r2SCAN run on InCr5S8 (space group #1) (remark: has imaginary modes; without LO-TO splitting) finished: highest optical phonon frequency at Γ = 387 cm⁻¹
PBEsol run on NiAl (space group #198) (remark: without LO-TO splitting) finished: highest optical phonon frequency at Γ = 397 cm⁻¹
r2SCAN run on SrNbAsO6 (space group P312) (remark: without LO-TO splitting) finished: highest optical phonon frequency at Γ = 747 cm⁻¹
r2SCAN run on Ba2Zr6O13 (space group #12) (remark: has imaginary modes; without LO-TO splitting) finished: highest optical phonon frequency at Γ = 754 cm⁻¹
r2SCAN run on Sr6AlIr2O12 (space group #12) (remark: without LO-TO splitting) finished: highest optical phonon frequency at Γ = 799 cm⁻¹
r2SCAN run on In2SbGaAlAs5 (space group #8), +1.5% axial strain in the [001] direction (remark: without LO-TO splitting) finished: highest optical phonon frequency at Γ = 348 cm⁻¹
r2SCAN run on melilite-type Nd2Be2SiO7 (remark: without LO-TO splitting) finished: highest optical phonon frequency at Γ = 993 cm⁻¹
MACE-MPA-0 (machine-learned potential) run on Ta2Cr3Mn (space group #166), fixed Ta2V3Mn cell (remark: without LO-TO splitting) finished: highest optical phonon frequency at Γ = 284 cm⁻¹